Al3Ni5Si2 [P4/mmm] | DFT (PBE) | net moment: 0.00 μB/formula unit